Formula  Space group  Functional  Remark  Result
Ta6AuSn  Pm-3  DFT (PBE)  -  cell volume 147.2 Å³; number of atoms in the cell 8; volume per atom 18.40 Å³
Ru6W  I4/mmm  DFT (PBEsol)  -  unit-cell volume (14 atoms) 192.1 Å³; volume per atom 13.72 Å³
defect pyrochlore RePbO3  -  r2SCAN meta-GGA  -  unit cell volume 1130 Å³; number of atoms in the cell 80
galena (lead sulfide)  -  revTPSS  -  unit-cell volume (8 atoms) 210.8 Å³
CuTeSBr  P21/c  r2SCAN+rVV10  -  unit cell volume (Z = 4) 411.0 Å³
Zr2AgIn  P4mm  DFT-LDA  -  cell volume V (4 atoms) 80.23 Å³
AlAu2Ti  Fm-3m  DFT (PBEsol)  -  unit cell volume (Z = 4) 259.0 Å³
germanium carbide  P3m1  optB88-vdW  -  conventional cell volume 124.8 Å³; number of atoms in the cell 10; volume per atom 12.48 Å³
sodium lanthanum oxide  P4/nmm  r2SCAN meta-GGA  -  volume of the unit cell (Z = 2) 160.8 Å³
V2GaK3O8  P-3m1  r2SCAN+rVV10  -  conventional cell volume (Z = 1) 197.1 Å³; volume per atom 14.08 Å³
YMgNi4  F-43m  r2SCAN meta-GGA  -  volume of the conventional unit cell 334.8 Å³; number of formula units Z 4
bromine  Immm  PBEsol+D3(BJ)  -  unit-cell volume 54.58 Å³; number of atoms in the cell 2
platinum diselenide  Fd-3m  r2SCAN meta-GGA  -  conventional cell volume 1147 Å³; number of atoms in the cell 48; volume per atom 23.89 Å³
gamma-TiCu  P4/nmm  DFT (PBE)  -  volume of the unit cell (Z = 2) 57.77 Å³; volume per atom 14.44 Å³
sodium manganate  Cmcm  r2SCAN+U  -  unit cell volume (28 atoms) 376.3 Å³; volume per atom 13.44 Å³
GaInN2  R-3m  r2SCAN meta-GGA  -  unit cell volume (hexagonal axes) 131.8 Å³; number of formula units Z 3
BiLa2O2  I4/mmm  DFT (PBEsol)  -  conventional cell volume 228.2 Å³; number of formula units Z 2
lawsonite (CaAl2Si2O7(OH)2·H2O)  Cmcm  revTPSS  -  unit cell volume 683.2 Å³; number of formula units Z 4; volume per atom 8.990 Å³
Zn3CdGe4As6Sb2  P1  DFT (PBEsol)  -  cell volume V 391.5 Å³; number of formula units Z 1
Ag2In2Sn  P4/mbm  PET-MAD-S 1.6 (machine-learned potential)  doubtful: it relaxed to a cell whose proportions differ from the given one's by over 8%  unit cell volume 220.2 Å³; number of formula units Z 2; volume per atom 22.02 Å³
AlHf2O  P63/mmc  HSE06 hybrid DFT  -  volume of the unit cell 123.3 Å³; number of formula units Z 2
AgK2Sb  Cmcm  r2SCAN meta-GGA  -  cell volume V (Z = 4) 548.3 Å³
CuPdIrMg3Y3  P-6  r2SCAN meta-GGA  -  cell volume V (Z = 1) 189.9 Å³
Li2LaCu  F-43m  DFT (PBEsol)  -  unit cell volume (16 atoms) 329.3 Å³
Pb2MoTi3  Cmmm  SevenNet-l3i5 (machine-learned potential)  -  unit cell volume 225.4 Å³; number of atoms in the cell 12; volume per atom 18.78 Å³
rutile ZnF2  P42/mnm  revPBE  -  cell volume V (Z = 2) 75.96 Å³
Cs2GeI2Br4  I4/mmm  r2SCAN+rVV10  -  unit cell volume 649.8 Å³; number of atoms in the cell 18
CrAsS3  P-1  r2SCAN+rVV10  -  volume of the unit cell (Z = 4) 397.6 Å³
Ag2MgSiSSe3  Cm  DFT (PBEsol)  -  unit-cell volume (Z = 2) 378.1 Å³
LuLiSTe  P3m1  DFT (PBEsol)  -  unit-cell volume 99.45 Å³; number of atoms in the cell 4
Li2ZnGeSe4  I-42m  HSE06 hybrid DFT  -  conventional cell volume 369.9 Å³; number of atoms in the cell 16
Tl6Si2O7  P-3  r2SCAN meta-GGA  -  cell volume V 651.6 Å³; number of formula units Z 2